{"formula": "LaP2S7Tl2", "sg": "C2/m", "xc": "r2SCAN+rVV10", "hole effective mass along [010] [mₑ]": 0.52, "hole mass 9° off the bc-plane normal [mₑ]": 1.8, "hole effective mass at 9° from the c axis [mₑ]": 20}
{"formula": "CsLaMnS3", "sg": "Cmcm", "xc": "r2SCAN+rVV10", "effective mass of holes in the a direction [mₑ]": 2.2, "m_h* (∥ c) [mₑ]": 5.4, "hole effective mass along [010] [mₑ]": 7.3}
{"formula": "Zr2O(AsO4)2", "sg": "C2/m", "xc": "r2SCAN", "hole effective mass along [010] [mₑ]": 1.9, "m_h at 19° to [100] [mₑ]": 8.3, "m_h at 19° to the (001) plane normal [mₑ]": 15}
{"formula": "Ag2Se", "sg": "Cmcm", "expt.": "Ag2Se (P212121): hole mass = 0.54 m_e", "xc": "r2SCAN", "effective mass of holes in the a direction [mₑ]": 0.22, "hole effective mass along [010] [mₑ]": 1.2, "m_h* (∥ c) [mₑ]": 2.5}
{"formula": "Ba4BiO15ScTi4", "sg": "Cmmm", "xc": "r2SCAN", "m_h* (∥ c) [mₑ]": 1.9, "effective mass of holes in the a direction [mₑ]": 2.1, "hole effective mass along [010] [mₑ]": 2.2}
{"formula": "AlGaLi2Te4", "sg": "I-4", "xc": "r2SCAN+rVV10", "effective mass of holes in the a–b plane [mₑ]": 0.75, "m_h* (∥ c) [mₑ]": 0.52}
{"formula": "C19H20INO3", "sg": "P1", "xc": "r2SCAN+rVV10", "effective mass of holes in the a direction [mₑ]": 0.62, "m_h* (13° from b*) [mₑ]": 27}
{"formula": "BiCl6K", "sg": "P1", "xc": "r2SCAN+rVV10", "m_h at 13° to [100] [mₑ]": 0.89, "hole effective mass m_h* at 20° to the [1−10] axis [mₑ]": 2.5, "m_h at 6° to the (001) plane normal [mₑ]": 20}